Calculated properties

- tetragonal Zr2As3Se (P4mm): r2SCAN, harmonic, at constant volume constant-volume heat capacity at 298 K (r2SCAN, harmonic approximation) 141.6 J/(mol K)
- ZrIrPd2 (P4/mmm): r2SCAN formation energy relative to the convex hull 79 meV atom⁻¹, cohesive energy Ec 6.01 eV per atom, DOS at EF 0.71 per eV per atom, Sommerfeld constant without mass enhancement 6.68 mJ/(mol K²), theoretical density 13.04 g/cc, formation energy with SOC -0.745 eV per atom